tetragonal ZnRuSr2N in P4/mmm, no. 123, 99Ru Mössbauer effect | r2SCAN | chemical isomer shift of Ru relative to ruthenium metal -0.01 mm/s | eQV_zz(Ru) -1.54 mm/s | electric field gradient Vzz at Ru -19.9 ×10²¹ V/m² | EFG asymmetry parameter η at the Ru site 0.00
orthorhombic RuSc3 in Immm, no. 71, 99Ru Mössbauer effect | r2SCAN | chemical isomer shift of Ru relative to ruthenium metal 0.03 mm/s | eQV_zz(Ru) 0.82 mm/s | electric field gradient Vzz at Ru 10.6 ×10²¹ V/m² | EFG asymmetry parameter η at the Ru site 0.98